DFT results

LuIr3B2 [P6/mmm, No. 191] by r2SCAN → volume of the unit cell 78.98 Å³, number of atoms in the cell 6